We ran MS2 on ZnCu (R-3m) and found that its unit cell volume (hexagonal axes) is 73.46 Å³ and its number of formula units Z is 3.

We ran DFT-PBEsol on In2SbCl (Pmn21) and found that its volume of the unit cell (8 atoms) is 229.8 Å³ and its volume per atom is 28.72 Å³.

We ran DFT-PBEsol on TiS (P63/mmc) and found that its cell volume is 57.06 Å³, its number of atoms in the cell is 4 and its volume per atom is 14.27 Å³.

When Na2Zr3H4O5 (R3m) is calculated with r2SCAN+rVV10, the unit cell volume (hexagonal axes) is 504.4 Å³ and the number of formula units Z is 3.